Task: estimate the r2SCAN+rVV10 result for fluorite-type PtIn2(111) deposited on cubic K2SnCl6(111) (remark: this method failed a lab check: work of separation).
Answer: work of separation 0.401 J m-2

Q: What does r2SCAN+rVV10 give for C8H10FeN4O6S2 (P-1)?
A: The net magnetization is 0.1 μ_B/atom.

Task: estimate the HSE06 + SOC result for holes in GaPtCuO4 (No. 74).
Answer: absolute Seebeck coefficient S(T = 300 K) at doping level N = 1e+18 cm⁻³ 706 uV/K, absolute Seebeck coefficient S(T = 300 K) at doping level N = 1e+19 cm⁻³ 508 uV/K, absolute Seebeck coefficient S(T = 300 K) at doping level N = 1e+20 cm⁻³ 314 uV/K and absolute Seebeck coefficient S(T = 300 K) at doping level N = 1e+21 cm⁻³ 148 uV/K

Q: What does r2SCAN give for CrSrO4 (No. 63)?
A: The hole effective mass along a is 2.6 m0, the hole effective mass along [010] is 4.3 m0 and the effective hole mass along the crystallographic c axis is 9.3 m0.

Q: What does rVV10 give for Zr3SSeTe4 (No. 156)?
A: The mean atomic volume is 29 Å³ per atom.

Task: estimate the r2SCAN result for CoW3B3 (No. 63).
Answer: orbital-resolved DOS at E_F for W 5d (eV⁻¹ per W atom) 0.46, orbital-resolved DOS at E_F for Co 3d (eV⁻¹ per Co atom) 0.94 and orbital-resolved DOS at E_F for B 2p (eV⁻¹ per B atom) 0.083

Task: estimate the r2SCAN result for Pt9Pd4Mg11 (No. 65).
Answer: mean Bader effective charge Q_B of Mg 1.62 e, mean Bader effective charge Q_B of Pd -0.87 e and mean Bader effective charge Q_B of Pt -1.59 e

Task: estimate the r2SCAN+rVV10 result for Ga2Ca6As2Se5 (No. 166).
Answer: bulk elastic modulus 57 GPa